## intermetallic LaGa2Al2 (I4/mmm, no. 139), (101) face, La termination above Al and, on the other side, Al termination above Ga
r2SCAN results
γ_avg: 1.10 J m-2
average isotropic surface stress (positive = tensile): 1.1 N/m

## Pb5S2SeTe2 (Imm2, no. 44), (010) face, 9.3 Å thick
PBEsol results
surface formation energy: 0.24 J m-2

## PbZrV2O8 (P-3m1)
HSE06 results
calculated band gap Eg: 4.50 eV

## palladium platinum antimonide (Pd3Pt2Sb2) (C2/m, no. 12), 121Sb Mössbauer spectrum
r2SCAN results
δIS (Sb, rel. to InSb): 1.50 mm/s
Sb Mössbauer quadrupole coupling constant e²qQ: 2.44 mm/s
Sb-site Vzz: -5.57 ×10²¹ V/m²
(Vxx − Vyy)/Vzz at the Sb site: 0.38

## sodium technetium iodide (Na2TcI8) (C2/m, no. 12)
r2SCAN+rVV10 shifted to the HSE06 gap results
n∞: 2.34
high-frequency dielectric constant: 5.48
refractive index at 589 nm: 3.03
Δn(λ → ∞): 0.693
birefringence at a wavelength of 589 nm: 1.519
photon energy at which the direct absorption coefficient reaches 1 μm⁻¹: 2.03 eV

## CsUO2(SeO3)Cl (P21/c, no. 14)
r2SCAN results
E_above_hull: 0.0 meV per atom
E_coh: 4.93 eV per atom
ρ: 4.73 g/cm^3
DFT+SOC formation energy: -2.254 eV per atom

## ZrSnSe4 (Cmc21)
r2SCAN+rVV10 results
mean net atomic charge of Zr from Bader analysis: 1.89 e
mean net atomic charge of Sn from Bader analysis: 0.82 e
mean net atomic charge of Se from Bader analysis: -0.68 e

## LiBr·H2O (Cmcm, no. 63)
HSE06 results
calculated band gap Eg: 5.73 eV

## Li2AgUBr8 (P-1)
HSE06 results
calculated direct band gap: 1.86 eV

## RuAsP (Pmn21, no. 31)
r2SCAN shifted to the HSE06 gap results
calculated E_onset − Eg: 0.68 eV
photon energy at which the direct absorption coefficient reaches 10 μm⁻¹: 2.08 eV
coefficient of direct absorption for 589 nm light: 12 per μm
ideal solar cell efficiency η (thickness L = 0.5 μm, direct absorption): 14.5 %

## mercury zinc telluride (HgZn2Te3) (Cc, no. 9)
HSE06 results
net magnetization: 0.00 μB/atom

## barium lanthanum manganese sulfide (BaLa2MnS5) (I4/mcm, no. 140)
r2SCAN results
elastic constant C11: 98.8 GPa
elastic constant C12: 42.8 GPa
elastic constant C13: 36.9 GPa
elastic constant C33: 102 GPa
elastic constant C44: 30.8 GPa
elastic constant C66: 36.6 GPa

## La2PtZnIn (P21/m)
r2SCAN results
Zn-site Vzz: -3.83 ×10²¹ V/m²
(Vxx − Vyy)/Vzz at the Zn site: 0.51
unsigned quadrupole coupling constant (QCC) of Zn: 11.3 MHz
highest Zn NQR frequency: 3.24 MHz
In-site Vzz: 2.91 ×10²¹ V/m²
(Vxx − Vyy)/Vzz at the In site: 0.28

## SrPdP2O7 (Imma, no. 74)
r2SCAN shifted to the HSE06 gap results
n∞: 1.76
high-frequency dielectric constant: 3.11
refractive index at 589 nm: 1.80
Δn(λ → ∞): 0.084
birefringence at a wavelength of 589 nm: 0.096
photon energy at which the direct absorption coefficient reaches 1 μm⁻¹: 4.71 eV

## Ta2CSeS (P3m1)
r2SCAN+rVV10 results
remark: metallic, and in good metals electrons carry most of the heat
bulk-to-shear modulus ratio: 1.52
P-wave velocity VP: 3.83 km/s
shear wave velocity: 2.27 km/s
average sound velocity: 2.51 km/s
ΘD: 293 K
theoretical minimum κL: 0.72 W m-1 K-1

## thortveitite-type In2Si2O7, N substitutional on O (N_O), on the 8j site with fractional coordinates 0.23, 0.16, 0.22
r2SCAN with HSE06 band edges results
remark: further charges may be stable
PL FWHM (300 K, hole capture, initial charge -1): 0.71 eV

## zirconium titanium nitride (ZrTiN2) (C2, no. 5), biaxial ε∥ = -1.5%, (010) plane
PBEsol results
mean density of states in a window of roughly ±0.4 eV centred on EF: 0.384 states/eV per atom
energy difference ΔE with respect to the unstrained lattice: 8.219 meV per atom
mean in-plane stress σ∥ (positive = tensile): -8.653 GPa

## intermetallic Ti2PdZn2 (Cmmm, no. 65)
r2SCAN results
slope of ln(magnetic moment) vs. ln(volume): 1.14
K: 128 GPa

## Sn2SeS3 (P-1, no. 2)
r2SCAN+rVV10 and r2SCAN results
strongest infrared line wavenumber: 199 1/cm
maximum IR mode intensity: 689 km/mol
sum of IR intensities: 2186 km/mol
highest polar LO phonon frequency: 343 1/cm

## intermetallic CaAuIn (P63/mmc, no. 194)
r2SCAN results
mean net atomic charge of Ca from Bader analysis: 1.40 e
mean net atomic charge of Au from Bader analysis: -1.39 e
mean net atomic charge of In from Bader analysis: -0.01 e

## TiRh (P4/mmm)
rVV10 results
cell parameter a: 2.986 Å
c lattice constant: 3.420 Å
lab value: a = 2.95, c = 3.36 Å (tetragonally distorted CsCl type)

## Ba4TeS3 (Cmmm, no. 65)
r2SCAN+rVV10 results
me* (DOS): 0.88 m0
conduction band effective density of states Nc at 300 K: 2.1e+19 per cm³
energy distance from the lowest conduction band to the next: 0.01 eV
hole mass: 0.74 m0
mdh*: 0.97 m0
effective DOS Nv (T = 300 K): 2.4e+19 per cm³

## calcium platinum mercury phosphide (Ca2Pt7HgP3) (I-4m2, no. 119), (001) face
RPBE results
remark: on the PtHg side of (001), next to Hg and Pt
RPBE activation energy for O2 dissociation from the gas phase: 0.68 eV
dissociative chemisorption energy of O2 with fragments on neighbouring sites at the RPBE level: -0.01 eV
DFT-RPBE transition state energy for dissociative chemisorption of O2: 0.68 eV

## iron indium aluminum oxide (FeIn2AlO6) (R3, no. 146)
r2SCAN+U results
shortest Al–O bond length: 1.89 Å
shortest Fe–O bond length: 1.97 Å
shortest In–O bond length: 2.11 Å